orthorhombic ClH4K5 (Immm, orthorhombic) | HSE06 | unit cell volume: 504.9 Å³ | number of formula units Z: 2